Computed values

Cs3AlBi2 (P21/c, no. 14) by r²SCAN+rVV10 => cell volume V 2269 Å³, number of atoms in the cell 48
zirconium tetrachloride (ZrCl4) (P2/c, no. 13) by optB88-vdW => unit cell volume 258.2 Å³, number of formula units Z 2
YAgSn2S4 (P2/m, no. 10) by PET-OMat-S (machine-learned potential) => unit-cell volume 187.0 Å³, number of formula units Z 1
ordered Hf0.5ZrTi0.5N (Amm2, no. 38) by PET-OMAD-S (machine-learned potential) => cell volume V (12 atoms) 175.4 Å³, volume per atom 14.62 Å³